Computed values

- NaMo₆Cl₁₃ [No. 2]: r2SCAN+U+rVV10 cell volume V (40 atoms) 951.6 Å³
- PuB₂ [No. 191]: r2SCAN cell volume V 35.37 Å³, number of atoms in the cell 3
- Ca₂MgNSb [No. 123]: revPBE0 cell volume V (Z = 1) 105.2 Å³
- CaLu3CO3 [Pm-3m]: r2SCAN cell volume V 108.0 Å³, number of formula units Z 1
- CaBe₂Sb₂ [No. 164]: PET-MAD-S 1.6 (machine-learned potential) cell volume V (5 atoms) 110.7 Å³
- Na₆AsBi [No. 187]: PBE+D3(BJ) cell volume V 215.1 Å³, number of formula units Z 1
- SnSi₃ [No. 164]: PBE cell volume V 192.4 Å³, number of formula units Z 2
- KTlCl₂ [No. 164]: PBEsol cell volume V 123.6 Å³, number of atoms in the cell 4, volume per atom 30.89 Å³